Calculated properties

## orthorhombic Si₂Te in Cmcm
r2SCAN with spin–orbit coupling results
remark: The undoped crystal's own electrons and holes change the coefficient by 10 μV/K or more up to 10²⁰ per cm³ at 300 K, up to 10²⁰ at 600 K and up to 10²⁰ at 900 K, and the second set's often at heavier doping and lower temperature too. Those values, of which some even have their sign reversed, hang on the overlap, and on giving electrons and holes the same relaxation time. r2SCAN can close a real gap. HSE06 gives these bands a gap of 0.05 eV
intrinsic electrical conductivity in the a direction divided by the relaxation time at 300 K: 30 ×10¹⁸ per Ω m s
intrinsic electrical conductivity in the a direction divided by the relaxation time at 600 K: 39 ×10¹⁸ per Ω m s
intrinsic electrical conductivity in the a direction divided by the relaxation time at 900 K: 50 ×10¹⁸ per Ω m s
relaxation-time-normalized electrical conductivity of the undoped crystal parallel to the b axis at 300 K: 6.8 ×10¹⁸ per Ω m s
relaxation-time-normalized electrical conductivity of the undoped crystal parallel to the b axis at 600 K: 8.3 ×10¹⁸ per Ω m s
relaxation-time-normalized electrical conductivity of the undoped crystal parallel to the b axis at 900 K: 11 ×10¹⁸ per Ω m s

## rhombohedral RbTlO₂ in R-3m
r2SCAN with spin–orbit coupling results
remark: The undoped crystal's own electrons and holes change the coefficient by 10 μV/K or more up to 10¹⁸ per cm³ at 900 K, and the second set's often at heavier doping and lower temperature too. Those values hang on the gap, and on giving electrons and holes the same relaxation time. r2SCAN usually makes a gap too narrow. HSE06 gives these bands a gap of 2.02 eV
intrinsic electrical conductivity in the a direction divided by the relaxation time at 900 K: 0.0080 ×10¹⁸ per Ω m s
conductivity-to-relaxation-time ratio (undoped, c direction, 900 K): 0.0060 ×10¹⁸ per Ω m s

## ThSiSe in I4/mmm
r2SCAN with spin–orbit coupling results
remark: The undoped crystal's own electrons and holes change the coefficient by 10 μV/K or more up to 10²⁰ per cm³ at 300 K, up to 10²¹ at 600 K and up to 10²¹ at 900 K, and the second set's often at heavier doping and lower temperature too. Those values hang on the overlap, and on giving electrons and holes the same relaxation time. r2SCAN can close a real gap. HSE06 gives these bands no gap
relaxation-time-normalized electrical conductivity of the undoped crystal at 600 K: 170 ×10¹⁸ per Ω m s
relaxation-time-normalized electrical conductivity of the undoped crystal at 900 K: 200 ×10¹⁸ per Ω m s

## orthorhombic La₃SbN₂ in Pmmn
r2SCAN with spin–orbit coupling results
remark: The undoped crystal's own electrons and holes change the coefficient by 10 μV/K or more up to 10¹⁸ per cm³ at 300 K, up to 10¹⁹ at 600 K and up to 10²⁰ at 900 K, and the second set's often at heavier doping and lower temperature too. Those values hang on the gap, and on giving electrons and holes the same relaxation time. r2SCAN usually makes a gap too narrow. HSE06 gives these bands a gap of 0.25 eV
conductivity-to-relaxation-time ratio (undoped, c direction, 300 K): 0.083 ×10¹⁸ per Ω m s
conductivity-to-relaxation-time ratio (undoped, c direction, 600 K): 0.89 ×10¹⁸ per Ω m s
conductivity-to-relaxation-time ratio (undoped, c direction, 900 K): 2.4 ×10¹⁸ per Ω m s

## tetragonal Y₂CdGe₂ in P4/mbm
r2SCAN with spin–orbit coupling results
remark: The undoped crystal's own electrons and holes change the coefficient by 10 μV/K or more up to 10²¹ per cm³ at 300 K, up to 10²¹ at 600 K and up to 10²¹ at 900 K, and the second set's often at heavier doping and lower temperature too. Those values, of which some even have their sign reversed, hang on the overlap, and on giving electrons and holes the same relaxation time. r2SCAN can close a real gap. HSE06 gives these bands no gap
intrinsic electrical conductivity in the a direction divided by the relaxation time at 300 K: 140 ×10¹⁸ per Ω m s
intrinsic electrical conductivity in the a direction divided by the relaxation time at 600 K: 140 ×10¹⁸ per Ω m s
intrinsic electrical conductivity in the a direction divided by the relaxation time at 900 K: 150 ×10¹⁸ per Ω m s
conductivity-to-relaxation-time ratio (undoped, c direction, 300 K): 220 ×10¹⁸ per Ω m s
conductivity-to-relaxation-time ratio (undoped, c direction, 600 K): 220 ×10¹⁸ per Ω m s
conductivity-to-relaxation-time ratio (undoped, c direction, 900 K): 220 ×10¹⁸ per Ω m s

## orthorhombic BaSmCuS₃ in Cmcm
r2SCAN with spin–orbit coupling results
relaxation-time-normalized electrical conductivity of the undoped crystal at 900 K: 0.0014 ×10¹⁸ per Ω m s

## orthorhombic BiSbTe in Pnma
HSE06 with spin–orbit coupling results
conductivity-to-relaxation-time ratio (undoped, c direction, 300 K): 2.0 ×10¹⁸ per Ω m s
conductivity-to-relaxation-time ratio (undoped, c direction, 600 K): 4.3 ×10¹⁸ per Ω m s
conductivity-to-relaxation-time ratio (undoped, c direction, 900 K): 7.0 ×10¹⁸ per Ω m s

## trigonal WMoSeS₃ in P3m1
r2SCAN with spin–orbit coupling results
remark: The undoped crystal's own electrons and holes change the coefficient by 10 μV/K or more up to 10¹⁹ per cm³ at 900 K, and the second set's often at heavier doping and lower temperature too. Those values hang on the gap, and on giving electrons and holes the same relaxation time. r2SCAN usually makes a gap too narrow. HSE06 gives these bands a gap of 1.08 eV
relaxation-time-normalized electrical conductivity of the undoped crystal at 600 K: 0.0027 ×10¹⁸ per Ω m s
relaxation-time-normalized electrical conductivity of the undoped crystal at 900 K: 0.054 ×10¹⁸ per Ω m s

## alpha-Al₄SiC₄
r2SCAN with spin–orbit coupling results
intrinsic electrical conductivity in the a direction divided by the relaxation time at 900 K: 0.0025 ×10¹⁸ per Ω m s

## ε-Ag2V4O11 in C2/m
HSE06 with spin–orbit coupling results
relaxation-time-normalized electrical conductivity of the undoped crystal at 900 K: 0.00013 ×10¹⁸ per Ω m s

## rock-salt BaTe in Fm-3m
r2SCAN with spin–orbit coupling results
relaxation-time-normalized electrical conductivity of the undoped crystal at 900 K: 0.00026 ×10¹⁸ per Ω m s

## YZnGe in P63/mmc
HSE06 with spin–orbit coupling results
intrinsic electrical conductivity in the a direction divided by the relaxation time at 300 K: 190 ×10¹⁸ per Ω m s
intrinsic electrical conductivity in the a direction divided by the relaxation time at 600 K: 190 ×10¹⁸ per Ω m s
intrinsic electrical conductivity in the a direction divided by the relaxation time at 900 K: 190 ×10¹⁸ per Ω m s
conductivity-to-relaxation-time ratio (undoped, c direction, 300 K): 100 ×10¹⁸ per Ω m s
conductivity-to-relaxation-time ratio (undoped, c direction, 600 K): 100 ×10¹⁸ per Ω m s
conductivity-to-relaxation-time ratio (undoped, c direction, 900 K): 100 ×10¹⁸ per Ω m s

## rhombohedral Sr₂Pd₃O₈ in R-3m
r2SCAN with spin–orbit coupling results
remark: The undoped crystal's own electrons and holes change the coefficient by 10 μV/K or more up to 10¹⁸ per cm³ at 600 K and up to 10¹⁹ at 900 K, and the second set's often at heavier doping and lower temperature too. Those values, of which some even have their sign reversed, hang on the gap, and on giving electrons and holes the same relaxation time. r2SCAN usually makes a gap too narrow. HSE06 gives these bands a gap of 2.35 eV
intrinsic electrical conductivity in the a direction divided by the relaxation time at 600 K: 0.0039 ×10¹⁸ per Ω m s
intrinsic electrical conductivity in the a direction divided by the relaxation time at 900 K: 0.082 ×10¹⁸ per Ω m s
conductivity-to-relaxation-time ratio (undoped, c direction, 600 K): 0.0069 ×10¹⁸ per Ω m s
conductivity-to-relaxation-time ratio (undoped, c direction, 900 K): 0.14 ×10¹⁸ per Ω m s

## monoclinic Ba₃Ge₂N₂ in P2₁/m
HSE06 with spin–orbit coupling results
conductivity-to-relaxation-time ratio (undoped, most conductive direction, 300 K): 270 ×10¹⁸ per Ω m s
conductivity-to-relaxation-time ratio (undoped, most conductive direction, 600 K): 270 ×10¹⁸ per Ω m s
conductivity-to-relaxation-time ratio (undoped, most conductive direction, 900 K): 270 ×10¹⁸ per Ω m s
σ/τ (no doping, second principal direction, T = 300 K): 9.4 ×10¹⁸ per Ω m s
σ/τ (no doping, second principal direction, T = 600 K): 9.3 ×10¹⁸ per Ω m s
σ/τ (no doping, second principal direction, T = 900 K): 9.3 ×10¹⁸ per Ω m s

## tetragonal AgIn₂SbTe₂ in I-4m2
r2SCAN with spin–orbit coupling results
remark: The undoped crystal's own electrons and holes change the coefficient by 10 μV/K or more up to 10¹⁹ per cm³ at 300 K, up to 10¹⁹ at 600 K and up to 10²⁰ at 900 K, and the second set's often at heavier doping and lower temperature too. Those values, of which some even have their sign reversed, hang on the gap, and on giving electrons and holes the same relaxation time. r2SCAN usually makes a gap too narrow. HSE06 gives these bands a gap of 0.28 eV
intrinsic electrical conductivity in the a direction divided by the relaxation time at 300 K: 0.33 ×10¹⁸ per Ω m s
intrinsic electrical conductivity in the a direction divided by the relaxation time at 600 K: 1.0 ×10¹⁸ per Ω m s
intrinsic electrical conductivity in the a direction divided by the relaxation time at 900 K: 2.0 ×10¹⁸ per Ω m s
conductivity-to-relaxation-time ratio (undoped, c direction, 600 K): 0.86 ×10¹⁸ per Ω m s
conductivity-to-relaxation-time ratio (undoped, c direction, 900 K): 1.7 ×10¹⁸ per Ω m s

## tetragonal BaAuTeF in P4/nmm
HSE06 with spin–orbit coupling results
intrinsic electrical conductivity in the a direction divided by the relaxation time at 900 K: 0.0024 ×10¹⁸ per Ω m s
conductivity-to-relaxation-time ratio (undoped, c direction, 900 K): 0.00017 ×10¹⁸ per Ω m s